r2SCAN predicts that Ba₉Zn₄N [I4/m] has a Ba 5p orbital occupancy per atom of 6.0, an occupied Ba 5p band centre relative to E_F of -14.24 eV, a Zn 3d orbital occupancy per atom of 10, an occupied Zn 3d band centre relative to E_F of -7.14 eV, a N 2p orbital occupancy per atom of 4.8 and an occupied N 2p band centre relative to E_F of -1.79 eV. r2SCAN gives Au₄GaBi₂Sb [P2/m] an Au 5d orbital occupancy per atom of 9.6, an occupied Au 5d band centre relative to E_F of -4.76 eV, a Ga 4s orbital occupancy per atom of 1.6, an occupied Ga 4s band centre relative to E_F of -6.06 eV, a Ga 4p orbital occupancy per atom of 2.1 and an occupied Ga 4p band centre relative to E_F of -3.61 eV. r²SCAN+rVV10 gives chlorogermane [Cmc2₁] a Ge 4s orbital occupancy per atom of 1.1, a germanium 4s band centre (filled states only, valence band top at zero) of -7.68 eV, a Ge 4p orbital occupancy per atom of 2.3, a germanium 4p band centre (filled states only, valence band top at zero) of -2.48 eV, a H 1s orbital occupancy per atom of 1.0 and a hydrogen 1s band centre (filled states only, valence band top at zero) of -2.98 eV. r2SCAN predicts that Ti₃TaZn₂ [Pmmm] has a Ti 3d orbital occupancy per atom of 3.1, an occupied Ti 3d band centre relative to E_F of -1.32 eV, a Ta 5d orbital occupancy per atom of 4.2, an occupied Ta 5d band centre relative to E_F of -1.59 eV, a Zn 3d orbital occupancy per atom of 9.9 and an occupied Zn 3d band centre relative to E_F of -7.19 eV. r2SCAN gives K₂Mg(SO₄)₂·6H₂O [P2₁/c] an O 2p orbital occupancy per atom of 5.0 and an oxygen 2p band centre (filled states only, valence band top at zero) of -2.87 eV. r²SCAN+rVV10 predicts that C15H12ClNO2 [C2] has a N 2p orbital occupancy per atom of 3.8, a nitrogen 2p band centre (filled states only, valence band top at zero) of -5.48 eV, a Cl 3p orbital occupancy per atom of 5.1 and a chlorine 3p band centre (filled states only, valence band top at zero) of -3.11 eV. r2SCAN gives Sc₂Pt₄GaSn [Amm2] a Ga 4p orbital occupancy per atom of 2.3, an occupied Ga 4p band centre relative to E_F of -3.74 eV, a Sn 5s orbital occupancy per atom of 1.4, an occupied Sn 5s band centre relative to E_F of -8.27 eV, a Sn 5p orbital occupancy per atom of 2.8 and an occupied Sn 5p band centre relative to E_F of -4.05 eV. r2SCAN predicts that K2Cu2ThS4 [C2/m] has a K 3p orbital occupancy per atom of 6.0, a potassium 3p band centre (filled states only, valence band top at zero) of -14.41 eV, a Cu 3d orbital occupancy per atom of 9.7, a copper 3d band centre (filled states only, valence band top at zero) of -1.94 eV, a Th 6d orbital occupancy per atom of 2.4 and a Th 5f orbital occupancy per atom of 0.7. r2SCAN predicts that RbBa₃BiO₆ [R3̄c] has a Bi 6p orbital occupancy per atom of 1.2, a bismuth 6p band centre (filled states only, valence band top at zero) of -3.03 eV, an O 2p orbital occupancy per atom of 5.2 and an oxygen 2p band centre (filled states only, valence band top at zero) of -1.03 eV. r2SCAN gives EuMg₃Ge₃ [Cmcm] a Eu 5d orbital occupancy per atom of 1.7, an occupied Eu 5d band centre relative to E_F of -3.35 eV, a Eu 4f orbital occupancy per atom of 6.9, an occupied Eu 4f band centre relative to E_F of -0.45 eV, a Ge 4s orbital occupancy per atom of 1.5 and an occupied Ge 4s band centre relative to E_F of -9.10 eV. r2SCAN predicts that Sr₂Cu₄ZnSi₃ [P4̄m2] has a Cu 3d orbital occupancy per atom of 9.7, an occupied Cu 3d band centre relative to E_F of -3.46 eV, a Zn 3d orbital occupancy per atom of 10, an occupied Zn 3d band centre relative to E_F of -7.61 eV, a Si 3p orbital occupancy per atom of 3.6 and an occupied Si 3p band centre relative to E_F of -2.70 eV. r²SCAN+U predicts that CuZn₂IrO₆ [P2₁/c] has an O 2p orbital occupancy per atom of 5.0 and an occupied O 2p band centre relative to E_F of -3.70 eV. r2SCAN predicts that La2Ni3IrGa4 [P-4m2] has a La 5d orbital occupancy per atom of 2.2, an occupied La 5d band centre relative to E_F of -2.70 eV, a La 4f orbital occupancy per atom of 0.2, an occupied La 4f band centre relative to E_F of -1.74 eV, a Ni 3d orbital occupancy per atom of 8.9 and an occupied Ni 3d band centre relative to E_F of -1.83 eV. r2SCAN gives KAg2ZnF5 [Immm] a F 2p orbital occupancy per atom of 5.8 and a fluorine 2p band centre (filled states only, valence band top at zero) of -3.56 eV. r²SCAN+rVV10 gives GaGeS₃ [C2/m] a Ga 4s orbital occupancy per atom of 1.1, a gallium 4s band centre (filled states only, valence band top at zero) of -6.31 eV, a Ga 4p orbital occupancy per atom of 1.8, a Ge 4s orbital occupancy per atom of 1.2, a germanium 4s band centre (filled states only, valence band top at zero) of -10.34 eV and a Ge 4p orbital occupancy per atom of 2.2. r2SCAN predicts that Pt₄Cu₃Sb [I4/mmm] has a Sb 5p orbital occupancy per atom of 3.3 and an occupied Sb 5p band centre relative to E_F of -5.77 eV. r2SCAN gives Zr₂Ni₂Rh [P4/mbm] a Zr 4d orbital occupancy per atom of 3.1, an occupied Zr 4d band centre relative to E_F of -2.51 eV, a Ni 3d orbital occupancy per atom of 8.8, an occupied Ni 3d band centre relative to E_F of -2.32 eV, a Rh 4d orbital occupancy per atom of 8.3 and an occupied Rh 4d band centre relative to E_F of -2.29 eV. r2SCAN predicts that Ca4Ir3 [C2/c] has an Ir 5d orbital occupancy per atom of 8.4 and an occupied Ir 5d band centre relative to E_F of -2.62 eV. r2SCAN gives Pd₄Cu₅Ge [P1̄] a Pd 4d orbital occupancy per atom of 9.4, an occupied Pd 4d band centre relative to E_F of -3.25 eV, a Cu 3d orbital occupancy per atom of 9.8, an occupied Cu 3d band centre relative to E_F of -2.58 eV, a Ge 4s orbital occupancy per atom of 1.5 and an occupied Ge 4s band centre relative to E_F of -9.40 eV. r²SCAN+rVV10 gives CaSn₃Br₈ [R3̄m] a Sn 5s orbital occupancy per atom of 2.0, a tin 5s band centre (filled states only, valence band top at zero) of -4.97 eV, a Sn 5p orbital occupancy per atom of 1.4, a Br 4p orbital occupancy per atom of 5.4 and a bromine 4p band centre (filled states only, valence band top at zero) of -2.41 eV. r2SCAN predicts that MgWFe₄ [F4̄3m] has a W 5d orbital occupancy per atom of 5.2, an occupied W 5d band centre relative to E_F of -2.77 eV, a Fe 3d orbital occupancy per atom of 6.8 and an occupied Fe 3d band centre relative to E_F of -2.61 eV. r²SCAN+U gives EuCo₃O₆ [C2/m] a Eu 5d orbital occupancy per atom of 1.0, an occupied Eu 5d band centre relative to E_F of -3.93 eV, a Eu 4f orbital occupancy per atom of 6.3, an occupied Eu 4f band centre relative to E_F of -1.33 eV, a Co 3d orbital occupancy per atom of 7.2 and an occupied Co 3d band centre relative to E_F of -2.16 eV. r2SCAN predicts that WRuZn [P4/nmm] has a W 5d orbital occupancy per atom of 4.8, an occupied W 5d band centre relative to E_F of -3.79 eV, a Ru 4d orbital occupancy per atom of 7.5, an occupied Ru 4d band centre relative to E_F of -3.19 eV, a Zn 3d orbital occupancy per atom of 10 and an occupied Zn 3d band centre relative to E_F of -7.61 eV. r²SCAN+rVV10 gives K₂Mg₂Se₂S [C2/m] a K 3p orbital occupancy per atom of 6.0, a potassium 3p band centre (filled states only, valence band top at zero) of -13.00 eV, a Se 4p orbital occupancy per atom of 5.4, a selenium 4p band centre (filled states only, valence band top at zero) of -1.45 eV, a S 3p orbital occupancy per atom of 5.5 and a sulfur 3p band centre (filled states only, valence band top at zero) of -1.05 eV.